Computed values

Formula & Symmetry & Functional & Mean atomic volume [Å^3/atom] \\
\hline
NaCaBO3 & C2/c, No. 15 & DFT-r2SCAN & 12 \\